Simulation summary

| Formula | Space group | Functional | Result |
|---|---|---|---|
| Na$_{2}$U$_{2}$VS$_{6}$ | C2/m, No. 12 | r2SCAN | energy above hull 50 meV/atom; cohesive energy 4.87 eV/atom; states at Fermi level 0.18 per eV per atom; unenhanced Sommerfeld coefficient 4.6 mJ/(mol K²); density 4.90 g/cm³; formation energy with spin-orbit coupling -1.645 eV/atom |
| Y$_{6}$PtSb$_{2}$ | P-62m, No. 189 | r2SCAN+rVV10 | energy above hull 12 meV/atom; cohesive energy 5.19 eV/atom; states at Fermi level 0.58 per eV per atom; unenhanced Sommerfeld coefficient 12.24 mJ/(mol K²); density 6.58 g/cm³; formation energy with spin-orbit coupling -0.987 eV/atom |
| SrMgAg2In2 | P-3m1 | r2SCAN | energy above hull 64 meV/atom; cohesive energy 2.67 eV/atom; states at Fermi level 0.40 per eV per atom; unenhanced Sommerfeld coefficient 5.64 mJ/(mol K²); density 6.18 g/cm³ |
| Mg$_{6}$CrVO$_{8}$ | P4/mmm, No. 123 | r2SCAN | energy above hull 93 meV/atom; cohesive energy 5.26 eV/atom; states at Fermi level 0.04 per eV per atom; unenhanced Sommerfeld coefficient 1.4 mJ/(mol K²); density 4.09 g/cm³ |